First-principles data

[r²SCAN+rVV10] Zn4TeS3 (R3m): largest longitudinal-mode acousto-optic figure of merit = 2.73 10⁻¹⁵ s³/kg, maximum Brillouin figure of merit n⁷p²/(ρv) = 72.2 10⁻⁹ m² s/kg, pressure coefficient of the mean refractive index = -0.46 10⁻³ per GPa, maximum stress-optic coefficient = 18.8 per TPa